Simulation summary

| formula | space group | functional | conventional cell volume [Å³] | number of formula units Z | volume per atom [Å³] |
|---|---|---|---|---|---|
| TlCuSnN2 | P-4m2 | PET-OMat-S (machine-learned potential) | 96.23 | 1 | 19.25 |